crystal, symmetry, case, theory, remark, result, lab value
NaAg(NO2)2, Fdd2, -, DFT-r2SCAN, -, shear modulus μ 10.3 GPa; Young's modulus E 27.3 GPa; Poisson's ratio ν 0.33; mass density 3.37 g/cm^3; bulk modulus B 21.3 GPa; universal elastic anisotropy (AU) 3.6, "density 3.26 g/cm³ (II, 298 K)"
PbV(OH)₂F₃, "P-1, #2", -, r2SCAN+U+rVV10, -, effective mass of electrons at an angle of 2° to the crystallographic b axis 22 m₀, -
ZrGe₇O₁₆(112), "C2, #5", -, DFT-r2SCAN, -, γ_surf 0.9 J/m2, -
pyrochlore Y₂Ge₂O₇, "Fd-3m, #227", evaluated at temperature T = 300 K, DFT-r2SCAN, -, κph 7.7 W m⁻¹ K⁻¹; monoisotopic lattice thermal conductivity 7.7 W m⁻¹ K⁻¹; lattice thermal conductivity at a grain size of 100 nm 4.5 W m⁻¹ K⁻¹; phonon thermal diffusivity Dph 2.8 mm²/s; isochoric volumetric heat capacity 2.77 MJ/(m³ K); heat-capacity-weighted anharmonic linewidth-to-frequency ratio in percent 2.3, -
a-S₀.₅Sb₀.₃₁Se₀.₁₂Ge₀.₀₇, -, -, r2SCAN+rVV10, a learned potential made the glass, ion-clamped dielectric constant 7.30; zero-frequency dielectric constant 17.1, -
K₂RuTe₃O₁₂, "R-3m, #166", -, DFT-r2SCAN, -, absolute value of the nuclear quadrupole coupling constant of ruthenium 168 MHz; highest pure quadrupole resonance frequency of ruthenium 50.5 MHz; zz component of the Te electric-field-gradient tensor in its principal axis system -17.1 ×10²¹ V/m²; ηQ(Te) 0.16, -
LaPt₂Sn, "P6₃/mmc, #194", -, DFT-r2SCAN, -, elastic stiffness C11 187 GPa; elastic stiffness C12 113 GPa; elastic stiffness C13 72.9 GPa; elastic stiffness C33 115 GPa; elastic stiffness C44 40.1 GPa, -
In0.5Al0.1875Ga0.3125As/InP on InP(001), -, -, HSE06 + SOC, -, band offset CBM(InP) − CBM(In₀.₅Al₀.₁₈₇₅Ga₀.₃₁₂₅As) 0.111 eV; band offset VBM(In₀.₅Al₀.₁₈₇₅Ga₀.₃₁₂₅As) − VBM(InP) 0.343 eV; calculated energy gap of In₀.₅Al₀.₁₈₇₅Ga₀.₃₁₂₅As 0.931 eV; calculated energy gap of InP 1.38 eV, -
C₂H₆OSe, "P-1, #2", -, r2SCAN+rVV10, -, me* at 24° from a 0.66 m₀; me* (16° from [110]) 0.80 m₀; electron mass 7° off the c-axis 1.9 m₀, -
Rh2NiAl, P4/mmm, -, DFT-HSE06, -, bulk modulus 232 GPa, -
Zr₃NiIrPdAl₃, "P-6, #174", -, DFT-r2SCAN, -, unscreened Drude ħω_p 2.98 eV; minimum unscreened plasma energy over polarizations 1.03 eV; lowest volume plasmon energy Ep 16.61 eV; total solar absorptance of an opaque surface 43 %; luminous transmittance of a 10 nm thick film 17 %; spectral width of the hyperbolic regime 0.41 eV, -
TaW₁₄Mo, "Cmmm, #65", -, DFT-r2SCAN, -, zz component of the Ta electric-field-gradient tensor in its principal axis system -1.14 ×10²¹ V/m²; ηQ(Ta) 0.58; absolute value of the nuclear quadrupole coupling constant of tantalum 87.4 MHz; highest pure quadrupole resonance frequency of tantalum 18.1 MHz; zz component of the Mo electric-field-gradient tensor in its principal axis system -2.50 ×10²¹ V/m²; ηQ(Mo) 0.23, -